DFT results

| formula | symmetry | method | result |
|---|---|---|---|
| Pu3PbH | Pm-3m | r²SCAN | plutonium 6d occupation number per atom 2.1; Pu 6d-band center vs. EF (occupied states) -2.50 eV; plutonium 5f occupation number per atom 5.5; Pu 5f-band center vs. EF (occupied states) -1.16 eV; lead 6s occupation number per atom 1.2; Pb 6s-band center vs. EF (occupied states) -8.81 eV |
| Ag1 Ga6 Y1 | P4/mmm | r²SCAN | intensity reflection coefficient at 450 nm 65 %; intensity reflection coefficient at 550 nm 62 %; intensity reflection coefficient at 633 nm 62 %; intensity reflection coefficient at 650 nm 62 % |